r²SCAN gives La2AuIn2 (C2/m) an unscreened plasma energy of the conduction electrons of 2.38 eV, an unscreened plasma energy (minimum over polarisation directions) of 1.69 eV, an energy of the lowest-lying plasmon of 11.63 eV, a −ε′/ε″ (633 nm) of 0.01, a total solar absorptance of an opaque surface of 47 % and a light transmittance τ<sub>v</sub> of a 10 nm layer of 27 %.
r²SCAN predicts that tetragonal AuLaPd<sub>6</sub> (P4/mmm) has an unscreened plasma energy of the conduction electrons of 4.25 eV, an unscreened plasma energy (minimum over polarisation directions) of 3.09 eV, an energy of the lowest-lying plasmon of 9.90 eV, a total solar absorptance of an opaque surface of 44 %, a light transmittance τ<sub>v</sub> of a 10 nm layer of 26 % and a spectral width of the hyperbolic regime of 0.00 eV.
r²SCAN gives tetragonal Au<sub>3</sub>MnZn<sub>4</sub> (I4/mmm) an unscreened plasma energy of the conduction electrons of 7.20 eV, an unscreened plasma energy (minimum over polarisation directions) of 6.41 eV, an energy of the lowest-lying plasmon of 11.48 eV, a −ε′/ε″ (633 nm) of 0.29, a total solar absorptance of an opaque surface of 31 % and a light transmittance τ<sub>v</sub> of a 10 nm layer of 22 %.
r²SCAN gives tetragonal SnZn<sub>11</sub> (I4<sub>1</sub>/amd) an unscreened plasma energy of the conduction electrons of 5.19 eV, an unscreened plasma energy (minimum over polarisation directions) of 5.02 eV, an energy of the lowest-lying plasmon of 12.60 eV, a −ε′/ε″ (633 nm) of 1.1, a total solar absorptance of an opaque surface of 18 % and a light transmittance τ<sub>v</sub> of a 10 nm layer of 8 %.
r²SCAN predicts that orthorhombic BaPdSi<sub>2</sub> (Cmcm) has an unscreened plasma energy of the conduction electrons of 4.38 eV, an unscreened plasma energy (minimum over polarisation directions) of 2.47 eV, an energy of the lowest-lying plasmon of 11.94 eV, a −ε′/ε″ (633 nm) of 0.13, a total solar absorptance of an opaque surface of 46 % and a light transmittance τ<sub>v</sub> of a 10 nm layer of 43 %.
r²SCAN gives orthorhombic AuIr<sub>2</sub>Zn<sub>4</sub> (Cmmm) an unscreened plasma energy of the conduction electrons of 5.13 eV, an unscreened plasma energy (minimum over polarisation directions) of 3.25 eV, an energy of the lowest-lying plasmon of 13.37 eV, a −ε′/ε″ (633 nm) of 0.18, a total solar absorptance of an opaque surface of 42 % and a light transmittance τ<sub>v</sub> of a 10 nm layer of 39 %.
r²SCAN predicts that orthorhombic AlCa<sub>3</sub>GaSn<sub>2</sub> (Imm2) has an unscreened plasma energy of the conduction electrons of 2.63 eV, an unscreened plasma energy (minimum over polarisation directions) of 1.26 eV, an energy of the lowest-lying plasmon of 12.60 eV, a total solar absorptance of an opaque surface of 56 %, a light transmittance τ<sub>v</sub> of a 10 nm layer of 22 % and a spectral width of the hyperbolic regime of 0.55 eV.
r²SCAN predicts that hexagonal CaNi<sub>5</sub> (P6/mmm) has an unscreened plasma energy of the conduction electrons of 4.48 eV, an unscreened plasma energy (minimum over polarisation directions) of 4.26 eV, an energy of the lowest-lying plasmon of 8.02 eV, a −ε′/ε″ (633 nm) of 0.41, a total solar absorptance of an opaque surface of 36 % and a light transmittance τ<sub>v</sub> of a 10 nm layer of 25 %.
r²SCAN gives cubic Fe<sub>7</sub>Pt (Im-3m) an unscreened plasma energy of the conduction electrons of 5.65 eV, an energy of the lowest-lying plasmon of 13.65 eV, a −ε′/ε″ (633 nm) of 0.15, a total solar absorptance of an opaque surface of 37 %, a light transmittance τ<sub>v</sub> of a 10 nm layer of 23 % and an average interband ε₂ between 800 and 2500 nm of 32.
r²SCAN gives Co4NiPt (Pmmm) an unscreened plasma energy of the conduction electrons of 6.33 eV, an unscreened plasma energy (minimum over polarisation directions) of 6.04 eV, a −ε′/ε″ (633 nm) of 0.51, a total solar absorptance of an opaque surface of 28 %, a light transmittance τ<sub>v</sub> of a 10 nm layer of 19 % and a spectral width of the hyperbolic regime of 0.00 eV.
r²SCAN predicts that tetragonal Li<sub>2</sub>Mg<sub>2</sub>PdRuSn<sub>2</sub> (P-4m2) has an unscreened plasma energy of the conduction electrons of 5.07 eV, an unscreened plasma energy (minimum over polarisation directions) of 4.41 eV, an energy of the lowest-lying plasmon of 15.46 eV, a −ε′/ε″ (633 nm) of 0.57, a total solar absorptance of an opaque surface of 37 % and a light transmittance τ<sub>v</sub> of a 10 nm layer of 50 %.
r²SCAN predicts that Ti2ZnN (Cmcm) has an unscreened plasma energy of the conduction electrons of 3.08 eV, an unscreened plasma energy (minimum over polarisation directions) of 2.47 eV, an energy of the lowest-lying plasmon of 15.73 eV, a total solar absorptance of an opaque surface of 45 %, a light transmittance τ<sub>v</sub> of a 10 nm layer of 23 % and a spectral width of the hyperbolic regime of 0.00 eV.
r²SCAN predicts that tetragonal As<sub>2</sub>Bi<sub>2</sub>GaNi<sub>7</sub> (I4/mmm) has an unscreened plasma energy of the conduction electrons of 4.37 eV, an unscreened plasma energy (minimum over polarisation directions) of 2.51 eV, an energy of the lowest-lying plasmon of 17.29 eV, a −ε′/ε″ (633 nm) of 0.44, a total solar absorptance of an opaque surface of 32 % and a light transmittance τ<sub>v</sub> of a 10 nm layer of 22 %.
r²SCAN gives HfZrNbPd (P4mm) an unscreened plasma energy of the conduction electrons of 5.11 eV, an unscreened plasma energy (minimum over polarisation directions) of 3.97 eV, an energy of the lowest-lying plasmon of 11.89 eV, a −ε′/ε″ (633 nm) of 0.36, a total solar absorptance of an opaque surface of 35 % and a light transmittance τ<sub>v</sub> of a 10 nm layer of 22 %.
r²SCAN gives Nb4AlSnC2 (P-6m2) an unscreened plasma energy of the conduction electrons of 4.67 eV, an unscreened plasma energy (minimum over polarisation directions) of 2.02 eV, an energy of the lowest-lying plasmon of 18.24 eV, a total solar absorptance of an opaque surface of 43 %, a light transmittance τ<sub>v</sub> of a 10 nm layer of 26 % and a spectral width of the hyperbolic regime of 0.00 eV.
r²SCAN gives orthorhombic NbRh<sub>5</sub>Zr<sub>2</sub> (Pbam) an unscreened plasma energy of the conduction electrons of 3.00 eV, an unscreened plasma energy (minimum over polarisation directions) of 2.75 eV, an energy of the lowest-lying plasmon of 11.00 eV, a total solar absorptance of an opaque surface of 43 %, a light transmittance τ<sub>v</sub> of a 10 nm layer of 18 % and a spectral width of the hyperbolic regime of 0.00 eV.
r²SCAN predicts that tetragonal ordered Hf<sub>0.5</sub>Ti<sub>0.5</sub>Pt<sub>3</sub> (P4/mmm) has an unscreened plasma energy of the conduction electrons of 1.92 eV, an unscreened plasma energy (minimum over polarisation directions) of 1.87 eV, a total solar absorptance of an opaque surface of 42 %, a light transmittance τ<sub>v</sub> of a 10 nm layer of 9 %, a spectral width of the hyperbolic regime of 0.00 eV and an average interband ε₂ between 800 and 2500 nm of 24.
r²SCAN gives rhombohedral PSnTi<sub>2</sub> (R3m) an unscreened plasma energy of the conduction electrons of 3.74 eV, an unscreened plasma energy (minimum over polarisation directions) of 2.89 eV, an energy of the lowest-lying plasmon of 17.78 eV, a total solar absorptance of an opaque surface of 47 %, a light transmittance τ<sub>v</sub> of a 10 nm layer of 24 % and a spectral width of the hyperbolic regime of 0.00 eV.
r²SCAN gives Fe15Rh (Pm-3m) an unscreened plasma energy of the conduction electrons of 5.60 eV, an energy of the lowest-lying plasmon of 9.02 eV, a −ε′/ε″ (633 nm) of 0.04, a total solar absorptance of an opaque surface of 39 %, a light transmittance τ<sub>v</sub> of a 10 nm layer of 24 % and an average interband ε₂ between 800 and 2500 nm of 22.
r²SCAN gives rhombohedral Cu<sub>3</sub>Sc (R-3m) an unscreened plasma energy of the conduction electrons of 4.34 eV, an unscreened plasma energy (minimum over polarisation directions) of 4.13 eV, an energy of the lowest-lying plasmon of 12.62 eV, a −ε′/ε″ (633 nm) of 0.56, a total solar absorptance of an opaque surface of 33 % and a light transmittance τ<sub>v</sub> of a 10 nm layer of 36 %.
r2SCAN+U predicts that cubic Fe<sub>2</sub>La<sub>2</sub>O<sub>7</sub> (Fd-3m) has an unscreened plasma energy of the conduction electrons of 2.20 eV, an energy of the lowest-lying plasmon of 12.86 eV, a total solar absorptance of an opaque surface of 73 %, a light transmittance τ<sub>v</sub> of a 10 nm layer of 70 % and an average interband ε₂ between 800 and 2500 nm of 7.9.
r²SCAN gives hexagonal B<sub>4</sub>CaV (P6/mmm) an unscreened plasma energy of the conduction electrons of 3.79 eV, an unscreened plasma energy (minimum over polarisation directions) of 2.54 eV, an energy of the lowest-lying plasmon of 7.26 eV, a total solar absorptance of an opaque surface of 48 %, a light transmittance τ<sub>v</sub> of a 10 nm layer of 32 % and a spectral width of the hyperbolic regime of 0.00 eV.
r²SCAN predicts that tetragonal Ag<sub>9</sub>Pd<sub>2</sub>Pt (P4/mmm) has an unscreened plasma energy of the conduction electrons of 6.95 eV, a −ε′/ε″ (633 nm) of 0.82, a total solar absorptance of an opaque surface of 31 %, a light transmittance τ<sub>v</sub> of a 10 nm layer of 38 %, a spectral width of the hyperbolic regime of 0.00 eV and an average interband ε₂ between 800 and 2500 nm of 11.
r²SCAN predicts that hexagonal Ge<sub>2</sub>Mg<sub>4</sub>PdRh (P-6m2) has an unscreened plasma energy of the conduction electrons of 4.76 eV, an unscreened plasma energy (minimum over polarisation directions) of 0.89 eV, an energy of the lowest-lying plasmon of 14.66 eV, a −ε′/ε″ (633 nm) of 0.03, a total solar absorptance of an opaque surface of 44 % and a light transmittance τ<sub>v</sub> of a 10 nm layer of 29 %.
r²SCAN predicts that YPtSi (P-6m2) has an unscreened plasma energy of the conduction electrons of 5.40 eV, an unscreened plasma energy (minimum over polarisation directions) of 4.50 eV, an energy of the lowest-lying plasmon of 3.00 eV, an energy width of the transparent range above the plasmon of 0.00 eV, a −ε′/ε″ (633 nm) of 0.85 and a total solar absorptance of an opaque surface of 41 %.
r²SCAN gives monoclinic Ru<sub>2</sub>Si<sub>4</sub>Zr<sub>3</sub> (C2/m) an unscreened plasma energy of the conduction electrons of 3.07 eV, an unscreened plasma energy (minimum over polarisation directions) of 2.09 eV, an energy of the lowest-lying plasmon of 19.25 eV, a total solar absorptance of an opaque surface of 46 %, a light transmittance τ<sub>v</sub> of a 10 nm layer of 24 % and a spectral width of the hyperbolic regime of 0.00 eV.
r2SCAN+rVV10 gives tetragonal CoSe an unscreened plasma energy of the conduction electrons of 2.16 eV, an energy of the lowest-lying plasmon of 4.25 eV, an energy width of the transparent range above the plasmon of 0.00 eV, a total solar absorptance of an opaque surface of 57 %, a light transmittance τ<sub>v</sub> of a 10 nm layer of 41 % and an average interband ε₂ between 800 and 2500 nm of 17.
r²SCAN gives tetragonal GaSn<sub>3</sub>Sr<sub>2</sub>Zn<sub>4</sub> (P-4m2) an unscreened plasma energy of the conduction electrons of 4.44 eV, an unscreened plasma energy (minimum over polarisation directions) of 1.86 eV, an energy of the lowest-lying plasmon of 12.33 eV, a total solar absorptance of an opaque surface of 43 %, a light transmittance τ<sub>v</sub> of a 10 nm layer of 18 % and a spectral width of the hyperbolic regime of 0.24 eV.
r²SCAN predicts that orthorhombic Rh<sub>6</sub>TiZn<sub>5</sub> (Cmmm) has an unscreened plasma energy of the conduction electrons of 4.81 eV, an unscreened plasma energy (minimum over polarisation directions) of 4.36 eV, an energy of the lowest-lying plasmon of 18.87 eV, a total solar absorptance of an opaque surface of 41 %, a light transmittance τ<sub>v</sub> of a 10 nm layer of 22 % and a spectral width of the hyperbolic regime of 0.00 eV.
r²SCAN gives tetragonal Bi<sub>3</sub>In<sub>12</sub>Mg (P4/mmm) an unscreened plasma energy of the conduction electrons of 5.75 eV, an unscreened plasma energy (minimum over polarisation directions) of 5.56 eV, an energy of the lowest-lying plasmon of 11.16 eV, a −ε′/ε″ (633 nm) of 1.4, a total solar absorptance of an opaque surface of 15 % and a light transmittance τ<sub>v</sub> of a 10 nm layer of 14 %.
r²SCAN predicts that orthorhombic P<sub>2</sub>Re<sub>4</sub>Th (Cmmm) has an unscreened plasma energy of the conduction electrons of 2.87 eV, an unscreened plasma energy (minimum over polarisation directions) of 1.84 eV, an energy of the lowest-lying plasmon of 21.86 eV, a total solar absorptance of an opaque surface of 49 %, a light transmittance τ<sub>v</sub> of a 10 nm layer of 16 % and a spectral width of the hyperbolic regime of 0.02 eV.
r²SCAN gives tetragonal AgGa<sub>3</sub>La (I-4m2) an unscreened plasma energy of the conduction electrons of 4.43 eV, an unscreened plasma energy (minimum over polarisation directions) of 4.04 eV, an energy of the lowest-lying plasmon of 13.31 eV, a total solar absorptance of an opaque surface of 41 %, a light transmittance τ<sub>v</sub> of a 10 nm layer of 17 % and a spectral width of the hyperbolic regime of 0.00 eV.